DFT results

With BLYP+D3(BJ), we obtain for orthorhombic BaO4Br2 in Ccce, No. 68 a volume of the conventional unit cell of 535.0 Å³ and a number of atoms in the cell of 28.
Calculations on orthorhombic Mg6Pd5Zn in Immm, No. 71 with r²SCAN yield a volume of the conventional unit cell (Z = 2) of 382.6 Å³ and a volume per atom of 15.94 Å³.
With r²SCAN, we obtain for ZrNi2Si3 in I4/mmm a volume of the conventional unit cell (24 atoms) of 334.3 Å³.
Calculations on BaLaTi2N4 in P4mm with r²SCAN yield a volume of the conventional unit cell of 119.7 Å³ and a number of atoms in the cell of 8.
With SevenNet-l3i5 (machine-learned potential), we obtain for tetragonal CoNiSi2 in P4mm, No. 99 a volume of the conventional unit cell of 45.86 Å³ and a number of atoms in the cell of 4.
With MACE-MPA-0+D3(BJ) (machine-learned potential), we obtain for monoclinic LN in C2/c, No. 15 a volume of the conventional unit cell (40 atoms) of 483.3 Å³.
With HSE, we obtain for hexagonal Ru5Pt in P-62m, No. 189 a volume of the conventional unit cell of 80.83 Å³, a number of atoms in the cell of 6 and a volume per atom of 13.47 Å³.
Calculations on fcc rhodium metal with GGA-PBEsol yield a volume of the conventional unit cell (4 atoms) of 54.52 Å³.